Simulation summary

Within r2SCAN, BaY3InSi2 (I4mm) is found to have a calculated density of 4.44 g/cm^3, a signed distance to the hull of all other phases (positive above) of 182 meV per atom, a cohesive energy per atom of 4.29 eV/atom and a N(EF) of 0.33 per eV per atom.